HSE06 hybrid DFT run on cubic In2O3, Mg_In finished: total spin moment for q = 0 = 1 Bohr magnetons, total spin moment for q = -1 = 0 Bohr magnetons
HSE06 hybrid DFT run on alpha-Al2O3, La_Al-Zn_Al (remark: another spin is within 0.1 eV) finished: total spin moment for q = +1 = 2 Bohr magnetons
HSE06 hybrid DFT run on ordered Hf0.5Zr0.5O2 (space group No. 7), Al_Zr-Si_Hf, alloy in an ordered configuration finished: total spin moment for q = 0 = 1 Bohr magnetons, total spin moment for q = -1 = 0 Bohr magnetons
HSE06 hybrid DFT run on alpha-quartz SiO2, Al_Si-Mg_Si (remark: the host may rearrange around Al_Si–Mg_Si(+2); another spin is within 0.1 eV) finished: total spin moment for q = +2 = 3 Bohr magnetons
HSE06 hybrid DFT run on monoclinic ZrO2 (space group P21/c), F on O's site next to Ti on Zr's site finished: total spin moment for q = +1 = 0 Bohr magnetons, total spin moment for q = 0 = 1 Bohr magnetons, total spin moment for q = -1 = 2 Bohr magnetons
HSE06 hybrid DFT run on monoclinic HfO2, V_O-V_O (remark: another spin is within 0.1 eV) finished: total spin moment for q = -2 = 0 Bohr magnetons
HSE06 hybrid DFT run on wurtzite AlN (space group No. 186), C_N-Li_Al (remark: C_N–Li_Al(+2) has rearranged away from the named sites; C_N–Li_Al can rearrange into a lower defect) finished: total spin moment for q = +2 = 1 Bohr magnetons